First-principles data

compound; symmetry; case; functional; remark; result
monoclinic K5Y2Si4O13F; P2_1/m; vacancy on the F sublattice, in the growth that favours it most; r2SCAN with HSE06 band edges; further charges may be stable; formation energy with Fermi level in mid gap 0.65 eV
BaBi2O6; Fddd; (010) surface, 4.0 Å film; PBEsol; -; surface energy 0.7 J/m2
triclinic Hf2ON2; P1; Tb substitutional on Hf, site 1a at 0.53 0.76 0.72, in the growth that favours it most; r2SCAN with HSE06 band edges; further charges may be stable; formation energy with Fermi level at valence band top (charge -1) 3.15 eV
VCo4Ga5; P4/mmm; -; r²SCAN; -; states at the Fermi level 0.24 per eV per atom
hexagonal Ti5Si3B; P6_3/mcm; -; r²SCAN; -; "interband ε2 (0.5 eV) 40; interband ε2 (0.75 eV) 34; interband ε2 (1 eV) 30; interband ε2 (1.25 eV) 18; interband ε2 (1.5 eV) 17; interband ε2 (2 eV) 21"
orthorhombic BiSbSe3; Pnma; Sb on Bi's site; r2SCAN+rVV10 with HSE06 band edges; further charges may be stable; "transition level above valence band (+2/0) 0.23 eV; transition level below conduction band (+2/0) 1.10 eV"
monoclinic CoBr2·2H2O; C2/m; -; r2SCAN+U+rVV10; -; "vibrational free energy (50 K) 155 meV/atom; vibrational free energy (100 K) 152 meV/atom; vibrational free energy (200 K) 139 meV/atom; vibrational free energy (298 K) 119 meV/atom; vibrational free energy (600 K) 25 meV/atom; vibrational free energy (1000 K) -146 meV/atom"
rhombohedral YSc2Mg9; R-3m; -; r²SCAN; -; electrons outside the atoms per formula unit 8.12